Computed values

Compound  Symmetry  Case  experiment  Theory  Remark  Result
Hf2S3Se  Cm  sheet, 2 layers  -  MACE-MPA-0+D3(BJ) (machine-learned potential)  -  cleavage energy Ecl 0.41 J m-2
Zr2Si  I4/mcm  -  density = 6 g/cm³ (C16)  DFT (PBE)  -  density ρ 6.00 g/cm3; energy relative to competing phases -37 meV atom⁻¹; crystal binding energy relative to isolated atoms 6.44 eV atom⁻¹; total DOS at the Fermi energy 0.52 per eV per atom
WMoSe4  Pmma  nanosheet, 4 monolayers  -  PET-MAD-S 1.6+D3(BJ) (machine-learned potential)  -  cleavage energy Ecl 0.48 J m-2
KTiF3  R-3c  -  -  r2SCAN+U  -  density ρ 3.21 g/cm3; energy relative to competing phases 39 meV atom⁻¹
Mo3Ag  Pm-3m  -  -  r2SCAN meta-GGA  -  minimum optical phonon frequency ω_min at the Γ point (imaginary modes negative) 157.8 1/cm; electron-phonon coupling parameter 0.491; average distance an electron travels between collisions at 300 K 7.016 nm
BC2N  Pmm2  +3% [010] uniaxial strain  -  GW (G₀W₀@PBE)  -  computed minimum direct band gap 2.814 eV
AuSbTe  P6_3mc  NM calculation  -  r2SCAN+rVV10  -  density ρ 9.68 g/cm3; crystal binding energy relative to isolated atoms 3.07 eV atom⁻¹; total DOS at the Fermi energy 0.43 per eV per atom
Ta3Ru2Ga  P4/mmm  -  -  DFT (PBEsol)  -  density of states within about 0.2 eV of the Fermi energy 0.661 states/eV per atom; Hill shear modulus 74.52 GPa; polycrystalline Young's modulus (Hill) 199.7 GPa; C11 398.5 GPa; C12 107.5 GPa; C13 149.5 GPa
UMnAsN  P4/nmm  -  -  r2SCAN+rVV10  the magnetic order is undecided  net spin moment 0.00 μ_B/atom
CaMn2N2  Immm  start: r²SCAN  -  G₀W₀@r2SCAN  -  G0W0 quasiparticle band gap (r2SCAN starting point) 0.63 eV; spin-conserving Eg^dir (G0W0/r²SCAN) 1.03 eV; spin splitting of the conduction band edge (r2SCAN+G0W0) 0.00 eV; energy separation between the spin-up and spin-down valence band maxima in single-shot GW starting from r2SCAN 0.00 eV
antifluorite Li2Te  -  -  -  r2SCAN meta-GGA  -  electron effective mass m* 0.35 m_e
rh-In2O3  -  -  -  DFT (PBEsol)  doubtful  static εr 12.8
B6O  R-3m  under biaxial strain of -1% in the (0001) plane  -  DFT (PBEsol)  -  minimum optical phonon frequency ω_min at the Γ point (imaginary modes negative) 371.9 1/cm; orientation-averaged phonon thermal conductivity at 300 K 260.6 W/m-K; lattice thermal conductivity κ⊥ (normal to c) at 300 K 289.8 W/m-K; κL along the c axis at 300 K 202.2 W/m-K; mean phonon thermal conductivity κph at 300 K, excluding phonon-isotope scattering 299.4 W/m-K
BaIrIn4  Pmma  -  -  r2SCAN meta-GGA  -  net spin moment 0.00 μ_B/atom
CsFeO2  Ima2  -  -  r2SCAN+U  -  density ρ 4.87 g/cm3; energy relative to competing phases 7 meV atom⁻¹
CaPtH3  Pm-3m  -  -  phonons alone in r2SCAN, at 300 K  -  r2SCAN electron mean free path at 300 K 28.3 nm